Computed values

With r²SCAN, we obtain for Mg2Rh2B in Cmce a volume of 14.0 Å3/atom.